DFT results

intermetallic Ca2Pd5InAl2 in P4/mbm | r2SCAN meta-GGA | nearest neighbours (Pd–Al): 2.48 Å | nearest neighbours (Pd–In): 2.84 Å | nearest neighbours (Ca–Al): 2.93 Å